r2SCAN+rVV10 run on HfCS [P-3m1, trigonal] finished: net moment per formula unit = 0.00 μB
r²SCAN run on Fe2HfAl [Fm-3m, cubic] finished: net moment per formula unit = 0.00 μB
r²SCAN run on ThNiAl [P-62m, hexagonal] finished: net moment per formula unit = 0.00 μB
r2SCANh run on WSb2O6 [P1, triclinic] finished: net moment per formula unit = 0.00 μB